According to HSE06, rhombohedral FrTcF6 (francium technetium fluoride) (space group R-3m) has a theoretical lowest direct bandgap of 1.99 eV. According to r2SCAN+rVV10, rhombohedral SnBi2ZrO6 (tin bismuth zirconium oxide) (space group R3) has a theoretical electronic band gap of 1.98 eV. According to r2SCAN+rVV10, orthorhombic Sr2NiIrGe2 (strontium nickel iridium germanide) (space group Ibam) has a bandwidth of hyperbolic dispersion of 0.00 eV and an avg. Im ε_inter for λ from 800 to 2500 nm of 23. According to r²SCAN, Ba3Ca2Si2N6 (space group C2/c) (at 300 K) has a phonon thermal conductivity of 2.6 W/(m K), a lattice contribution to thermal conductivity in the isotopically pure limit of 2.6 W/(m K), a lattice thermal conductivity of a polycrystal with 100 nm grains of 1.9 W/(m K), a thermal diffusivity of the lattice of 1.4 mm²/s, a heat capacity at constant volume (Cv) of 1.85 MJ/(m³ K) and a heat-capacity-weighted phonon–phonon linewidth in per cent of frequency of 1.7. According to r2SCAN+rVV10, hexagonal La2Ni2Te (lanthanum nickel telluride) (space group P-6m2) has a CIE 1976 lightness of 72, a CIE 1976 a* coordinate of 0.00, a CIELAB yellow-blue coordinate b* of 0.00 and a chroma C* of 0.00. According to r²SCAN, tetragonal Y-Hf-Pt compound YHf2Pt2 (space group I4/mmm) has an Y-4d N(EF) per eV per Y atom of 1.10, a Hf-5d N(EF) per eV per Hf atom of 0.52 and a Pt-5d N(EF) per eV per Pt atom of 0.15. At the r²SCAN level, rhombohedral Cu-In compound Cu6In (space group R-3) shows an elastic tensor component C15 of -32.7 GPa. At the HSE06 level, monoclinic CuPdBr6 (copper palladium bromide) (space group C2/m) shows a largest sphere-integrated Cu moment magnitude of 0.56 μB. According to HSE06, monoclinic B2 Ba2 Mn1 O6 (space group C2/m) has a largest sphere-integrated Mn moment magnitude of 4.28 μB. According to r²SCAN, orthorhombic Ge1 P1 Pt6 Sr2 (space group Pmmn) has a reflectance at 450 nm of 52 %, a reflectance at 550 nm of 51 %, a reflectance at 633 nm of 48 % and a reflectance at 650 nm of 48 %. At the r2SCAN shifted to the HSE06 gap level, NaAmO2(CO3) (space group P63/mmc) shows a long-wavelength refractive index of 1.83, an electronic dielectric constant of 3.36, a refractive index at a wavelength of 589 nm of 1.94, an optical birefringence (λ → ∞) of 0.216, a birefringence at 589 nm of 0.158 and a direct optical absorption onset E_onset at 1 μm⁻¹ of 2.55 eV. According to r²SCAN, orthorhombic K2Pd3Se4 (potassium palladium selenide) (space group Fmmm) has a ΔEf of -0.81 eV per atom. According to r²SCAN, orthorhombic Mn-Sn compound Mn3Sn (space group Pmmn) has an average QTAIM charge of Mn of 0.23 e and an average QTAIM charge of Sn of -0.69 e. According to r2SCAN+rVV10, trigonal Rb3CaSn2Cl9 (rubidium calcium tin chloride) (space group P-3m1) has an average QTAIM charge of Rb of 0.91 e, an average QTAIM charge of Ca of 1.57 e, an average QTAIM charge of Sn of 1.36 e and an average QTAIM charge of Cl of -0.78 e. At the r2SCAN+U level, 6H-CsNiF3 shows a valence band effective density of states Nv at 300 K of 6.4e+20 cm⁻³, an energy separation to the next valence band of the same spin of 0.00 eV and an energy distance to the opposite-spin VBM of 0.15 eV. According to r2SCAN+U+rVV10, monoclinic I12 K4 O1 Ti4 (space group Cm) has a 5p-projected electron count per I site in the occupied bands of 5.5 and a VBM-referenced center of mass of the occupied I 5p partial DOS of -2.33 eV. At the r²SCAN level, cubic IrAs3 (iridium arsenide) (space group Im-3) shows an electronic dielectric constant of 16.8, an ionic permittivity of 4.18, an optical refractive index of 4.10, a n_max − n_min of 0.000, a reflectance in the transparent region below the gap of 0.369 and a clamped-ion polarisability of 15.5 Å³ per formula unit. According to r²SCAN, orthorhombic Hf-Cu-Zn compound Hf6CuZn5 (space group Immm) has a density of states at the Fermi energy of 0.54 per eV per atom. At the r2SCAN+rVV10 level, tetragonal Hf-Sn-Bi compound HfSnBi (space group P4/nmm) shows a theoretical electronic band gap of 0.00 eV. According to r2SCAN+rVV10, the hexagonal La(0001)/chalcopyrite AgGaTe2(101) interface has a shortest interatomic distance across the interface of 3.03 Å and an interface dipole of -0.94 eV. According to r²SCAN, spinel Tm2CdS4 (remark: 4f levels left out) has a distance to the convex hull of 0.0 meV per atom and a mass per unit volume of 5.60 g/cm3. Experiment gives Tm2CdS4 (Fd-3m) a density of 5.63 g/cm³ (spinel). According to r²SCAN, cubic Ca-La-Pt compound CaLaPt2 (space group Fm-3m) has a shortest Ca–Pt bond length of 3.09 Å and a shortest La–Pt bond length of 3.09 Å. According to r2SCAN+rVV10, orthorhombic ordered InSe0.25S0.75 (space group Pmn21) has an average volume per atom of 30.2 Å3/atom. At the r2SCAN+rVV10 level, the orthorhombic NiGe(001)/orthorhombic KAs(001) interface shows a shortest interatomic distance across the interface of 2.52 Å and an interface dipole of 3.19 eV.